Crystal & Symmetry & Case & Functional & Remark & Result \\
\hline
CoPr₃O₆ & No. 36 & transition: Curie & HSE06 fit to orders, Monte Carlo & - & Curie temperature by the fit to orders in HSE06 11 K \\
BeCdTe₂ & No. 122 & n-type conduction & r2SCAN with spin–orbit coupling & - & highest power factor over relaxation time (300 K) 17 ×10¹⁰ W/(m K² s); highest power factor over relaxation time (600 K) 53 ×10¹⁰ W/(m K² s); highest power factor over relaxation time (900 K) 96 ×10¹⁰ W/(m K² s) \\
TeO₃ & No. 12 & two-dimensional (2D) nanosheet, thickness of 3 layers & rVV10 & - & surface electron affinity 7.32 eV \\
AgAlS₂ (110) with a Ti₂InN (0001) overlayer & - & - & r2SCAN+rVV10 & this method failed a lab check: work of separation & work of separation 2.75 J/m² \\
IrFe₃Hf₄ & No. 123 & - & r²SCAN & - & volume 16.0 Å³/atom \\
AgGaSe₂O₈ & No. 12 & - & r²SCAN & - & rms displacement at 298 K (Ag, a) 0.157 Å; rms displacement at 298 K (Ag, b) 0.198 Å; rms displacement at 298 K (Ag, c) 0.106 Å; rms displacement at 298 K (Ga, a) 0.099 Å; rms displacement at 298 K (Ga, b) 0.081 Å; rms displacement at 298 K (Ga, c) 0.093 Å \\
Ca₃SbP & No. 62 & at T = 300 K & r2SCAN+rVV10 & - & lattice thermal conductivity within one 100 nm grain (a) 1.1 W/(m K); lattice thermal conductivity within one 100 nm grain (b) 1.3 W/(m K); lattice thermal conductivity within one 100 nm grain (c) 1.1 W/(m K) \\
C₁₂H₂₀O₄ & No. 4 & - & r2SCAN+rVV10 & - & energy above hull 148 meV/atom; cohesive energy 4.50 eV/atom; density 1.41 g/cm³ \\
ordered Sn₁.₅Si₁.₅N₄ & No. 166 & - & GGA-PBEsol & - & bulk modulus 226 GPa \\
Ag3B7O13Cl & F-43c & - & HSE06 & - & net magnetic moment 0.00 μB/atom \\
LaRhP & I41md & - & r²SCAN & - & interband ε2 (3 eV) 10; interband ε2 (5 eV) 8.6 \\
MnP-type PtGe & No. 62 & neutral Ge vacancy (V_Ge), μ_Ge at the Ge-rich limit & r²SCAN & - & formation energy 0.94 eV \\